tetragonal YCoC in P4/mmm, No. 123 by r2SCAN → CIELAB lightness 74, redness (a*) 0.00, b* coordinate in CIELAB colour space 0.00, CIELAB chroma C* 0.00
orthorhombic Y4NiPt3 in Pmm2, No. 25 by r2SCAN → CIELAB lightness 74, redness (a*) 2, b* coordinate in CIELAB colour space -4, CIELAB chroma C* 4
LiSc3Ru2 in P4/mmm by r2SCAN → CIELAB lightness 73, redness (a*) 4, b* coordinate in CIELAB colour space 4, CIELAB chroma C* 6
Sc4ZrIn5 in P4/mmm by r2SCAN → CIELAB lightness 75, redness (a*) 1, b* coordinate in CIELAB colour space -1, CIELAB chroma C* 2
hexagonal CaPd3Zn2 in P6/mmm, No. 191 by r2SCAN → CIELAB lightness 83, redness (a*) -4, b* coordinate in CIELAB colour space 2, CIELAB chroma C* 5
Sr3Ag9Ga2 in Immm by r2SCAN → CIELAB lightness 88, redness (a*) -1, b* coordinate in CIELAB colour space 2, CIELAB chroma C* 3
orthorhombic Zr3Cu in Imm2, No. 44 by r2SCAN → CIELAB lightness 80, redness (a*) 2, b* coordinate in CIELAB colour space -1, CIELAB chroma C* 3
hexagonal Sr5Al5Sn in P-6m2, No. 187 by r2SCAN → CIELAB lightness 79, redness (a*) 0.00, b* coordinate in CIELAB colour space 2, CIELAB chroma C* 2
tetragonal Mg2Ni5GaB2 in P4/mbm, No. 127 by r2SCAN → CIELAB lightness 78, redness (a*) 0.00, b* coordinate in CIELAB colour space 7, CIELAB chroma C* 7
TaNb2MoCo2 in Fmm2 by r2SCAN → CIELAB lightness 83, redness (a*) 1, b* coordinate in CIELAB colour space 3, CIELAB chroma C* 3
tetragonal TiPd2Pt in P4/mmm, No. 123 by r2SCAN → CIELAB lightness 85, redness (a*) -3, b* coordinate in CIELAB colour space 5, CIELAB chroma C* 6
monoclinic Sc6GeSi2Se3 in C2/m, No. 12 by r2SCAN → CIELAB lightness 70, redness (a*) 2, b* coordinate in CIELAB colour space 3, CIELAB chroma C* 4
cubic tricopper silicide in Pm-3n, No. 223 by r2SCAN → CIELAB lightness 85, redness (a*) -2, b* coordinate in CIELAB colour space 3, CIELAB chroma C* 4
orthorhombic LaIrCuAl5 in Imm2, No. 44 by r2SCAN → CIELAB lightness 81, redness (a*) -1, b* coordinate in CIELAB colour space 1, CIELAB chroma C* 2
orthorhombic Ho3Ir in Pnma, No. 62 by r2SCAN → CIELAB lightness 75, redness (a*) 2, b* coordinate in CIELAB colour space 4, CIELAB chroma C* 5
tetragonal MnGeON in P4/nmm, No. 129 by r2SCAN+rVV10 → CIELAB lightness 63, redness (a*) -4, b* coordinate in CIELAB colour space -2, CIELAB chroma C* 5